Calculated properties

Compound; Symmetry; Method; Remark; Bulk over shear modulus; Longitudinal sound speed [km/s]; Transverse sound speed [km/s]; Mean sound speed [km/s]; Debye temperature [K]; Minimum lattice thermal conductivity [W/(m K)]
SrLa₃Ti₄O₁₂ (strontium lanthanum titanium oxide); P1; r2SCAN+U; -; 2.12; 6.79; 3.65; 4.08; 524; 1.5
Sc₄GaGeN; Cmcm; r²SCAN; metallic, and in good metals electrons carry most of the heat; 1.50; 6.61; 3.92; 4.34; 489; 1.2
intermetallic TaPt₅Zn₄; P4/mmm; r²SCAN; metallic, and in good metals electrons carry most of the heat; 2.56; 4.40; 2.23; 2.50; 304; 0.83
ZrRuIrGa; F-43m; r²SCAN; -; 2.09; 5.47; 2.96; 3.30; 394; 1.0
intermetallic LaAg₈Al₄; I4/mmm; r²SCAN; metallic, and in good metals electrons carry most of the heat; 3.16; 4.19; 1.98; 2.22; 252; 0.66
intermetallic SrCa₂MgAg₄; R3̄m; r²SCAN; metallic, and in good metals electrons carry most of the heat; 3.45; 2.88; 1.32; 1.49; 151; 0.36
HfTaMoRh; F-43m; r²SCAN; metallic, and in good metals electrons carry most of the heat; 2.16; 5.04; 2.70; 3.02; 351; 0.89
Sc2NiAuC; P4/mmm; r²SCAN; metallic, and in good metals electrons carry most of the heat; 2.13; 5.41; 2.91; 3.25; 390; 1.0